Computed values

[DFT (r2SCAN)] Nb2Rh5Si [Pbam]: mean atomic volume = 14.4 A^3/atom